Simulation summary

Cu2MgSiTeSe3 (space group Cm), holes / HSE06 + spin-orbit coupling / Seebeck coefficient at 900 K (doping 1e+18 per cm³): 704 μV/K / Seebeck coefficient at 900 K (doping 1e+19 per cm³): 506 μV/K / Seebeck coefficient at 900 K (doping 1e+20 per cm³): 317 μV/K / Seebeck coefficient at 900 K (doping 1e+21 per cm³): 153 μV/K